Computed values

Task: estimate the PET-OMAD-S (machine-learned potential) result for Ti3Te in Pm-3m, cubic.
Answer: unit cell volume (Z = 1) 67.99 Å³ and volume per atom 17.00 Å³

Task: estimate the r2SCAN+D3(BJ) result for OsO2Br2 in Fmmm, orthorhombic.
Answer: unit cell volume 413.5 Å³ and number of formula units Z 4

Q: What does r2SCAN give for Gd3Ag3Ge2Si in P-62m, hexagonal?
A: The unit cell volume is 187.5 Å³ and the number of atoms in the cell is 9.

Q: What does PBE give for ScRuCd2 in Fm-3m, cubic?
A: The unit cell volume (Z = 4) is 300.0 Å³.

Q: What does optB86b-vdW give for Nb2SeS3 in Pm?
A: The unit cell volume is 120.2 Å³ and the number of formula units Z is 1.

Task: estimate the MACE-MPA-0 (machine-learned potential) result for MgYZn4 in P6/mmm, hexagonal.
Answer: unit cell volume (6 atoms) 112.5 Å³ and volume per atom 18.75 Å³

Task: estimate the r2SCAN+rVV10 result for ordered Mg0.8Hg0.2S in Cmc2_1, orthorhombic.
Answer: unit cell volume (40 atoms) 920.0 Å³ and volume per atom 23.00 Å³

Q: What does LDA give for MgSiSb2 in R3m?
A: The unit cell volume (hexagonal axes, Z = 3) is 358.4 Å³.

Q: What does HSE06 give for SrCO3 in Ama2, orthorhombic?
A: The unit cell volume (20 atoms) is 289.1 Å³ and the volume per atom is 14.45 Å³.

Q: What does optB88-vdW give for Sc6AlGaN2 in Fm-3m, cubic?
A: The unit cell volume is 675.3 Å³, the number of atoms in the cell is 40 and the volume per atom is 16.88 Å³.

Q: What does r2SCAN give for HoAlO3 in Pnma, orthorhombic?
A: The unit cell volume (20 atoms) is 201.2 Å³ and the volume per atom is 10.06 Å³.

Q: What does AM05 give for LiMg2GaS4 in I-42m, tetragonal?
A: The unit cell volume (16 atoms) is 344.1 Å³ and the volume per atom is 21.50 Å³.

Q: What does r2SCAN give for In3AlAs4 in Amm2, orthorhombic?
A: The unit cell volume is 431.5 Å³, the number of formula units Z is 2 and the volume per atom is 26.97 Å³.

Q: What does vdW-DF3-opt1 give for fluorite-type SrCl2 in Fm-3m, cubic?
A: The unit cell volume (12 atoms) is 329.1 Å³ and the volume per atom is 27.42 Å³.

Task: estimate the PBEsol result for AlGa3P4 in P-43m, cubic.
Answer: unit cell volume 161.6 Å³ and number of formula units Z 1

Task: estimate the r2SCAN+SOC result for PtAu in P-3m1, trigonal.
Answer: unit cell volume (4 atoms) 65.31 Å³

Task: estimate the HSE06 result for Sr2Fe3O6Te in I4/mmm, tetragonal.
Answer: unit cell volume 957.1 Å³, number of formula units Z 4 and volume per atom 19.94 Å³

Q: What does HSE06+D3(BJ) give for Nb2MoS5Se in Cm?
A: The unit cell volume (18 atoms) is 319.2 Å³.

Q: What does BEEF-vdW give for Ga3AlSb3N in Pmm2?
A: The unit cell volume is 194.0 Å³ and the number of atoms in the cell is 8.

Task: estimate the r2SCAN result for YPt10Bi in Pmmm, orthorhombic.
Answer: unit cell volume 218.2 Å³ and number of formula units Z 1

Q: What does PET-OMAD-S (machine-learned potential) give for ordered Zr0.5Ti0.5O2 in I-4m2, tetragonal?
A: The unit cell volume (12 atoms) is 152.7 Å³.

Task: estimate the r2SCAN result for EuFeGe3 in I4mm, tetragonal.
Answer: unit cell volume (Z = 2) 188.3 Å³

Task: estimate the LDA+U result for ScRh3C in Pm-3m, cubic.
Answer: unit cell volume 64.75 Å³ and number of formula units Z 1

Task: estimate the r2SCAN+U result for SrCrF4 in I4/mcm.
Answer: unit cell volume 352.1 Å³, number of atoms in the cell 24 and volume per atom 14.67 Å³

Q: What does r2SCAN give for ZrGe2 in Fddd, orthorhombic?
A: The unit cell volume is 434.4 Å³, the number of atoms in the cell is 24 and the volume per atom is 18.10 Å³.

Q: What does r2SCAN+rVV10 give for Mg3B2C4N4 in C2/m, monoclinic?
A: The unit cell volume is 302.1 Å³, the number of formula units Z is 2 and the volume per atom is 11.62 Å³.

Q: What does r2SCAN give for Ra2N2H in C2/c, monoclinic?
A: The unit cell volume is 453.2 Å³ and the number of atoms in the cell is 20.

Q: What does HSE06+D3 give for ScCl2Br in C2/m, monoclinic?
A: The unit cell volume is 458.4 Å³ and the number of formula units Z is 4.

Task: estimate the PBEsol result for TiIrRhSn in I-4m2.
Answer: unit cell volume (Z = 2) 123.0 Å³

Q: What does EAM (force field) give for Au2Ag3 in R-3m, rhombohedral?
A: The unit cell volume (hexagonal axes, 15 atoms) is 252.5 Å³.

Task: estimate the PBE result for Zr2Sn3Al3 in P-4m2, tetragonal.
Answer: unit cell volume (8 atoms) 165.7 Å³ and volume per atom 20.71 Å³

Task: estimate the PET-OMAD-S (machine-learned potential) result for Li8PbO6 in R-3, rhombohedral.
Answer: unit cell volume (hexagonal axes, Z = 3) 415.7 Å³